Formula  Space group  System  Method  Result
LiTaO₂  R3m, #160  temperature: 300  Boltzmann equation in r2SCAN  lattice thermal conductivity (κxx + κyy + κzz)/3 at 300 K in r2SCAN 27.3 W/m-K
CuAlSi₂As₄  I4̄, #82  temperature: 300  Boltzmann equation in r2SCAN  lattice thermal conductivity (κxx + κyy + κzz)/3 at 300 K in r2SCAN 31.1 W/m-K
ScGaO3  R3m  temperature: 300  Boltzmann equation in r2SCAN  lattice thermal conductivity (κxx + κyy + κzz)/3 at 300 K in r2SCAN 13.8 W/m-K; 300 K lattice thermal conductivity (LTC) in the lowest-κ direction from r2SCAN Boltzmann transport calculations 11.00 W/m-K; r2SCAN Boltzmann-transport lattice thermal conductivity anisotropy (highest/lowest direction) at 300 K 1.39; mean fractional phonon linewidth at T = 300 K from r²SCAN Boltzmann transport calculations 2.4 %; r2SCAN BTE coherent share of κ_lat at 300 K 2 %
t-LaVO₄  -  temperature: 300  Boltzmann equation in r2SCAN  lattice thermal conductivity (κxx + κyy + κzz)/3 at 300 K in r2SCAN 8.1 W/m-K; 300 K lattice thermal conductivity (LTC) in the lowest-κ direction from r2SCAN Boltzmann transport calculations 7.12 W/m-K; r2SCAN Boltzmann-transport lattice thermal conductivity anisotropy (highest/lowest direction) at 300 K 1.41; mean fractional phonon linewidth at T = 300 K from r²SCAN Boltzmann transport calculations 2.0 %; r2SCAN BTE coherent share of κ_lat at 300 K 4 %